Calculated properties

Within r2SCAN+rVV10, CaTi₈S₁₆ (space group P-3m1) is found to have a bulk modulus of 46 GPa.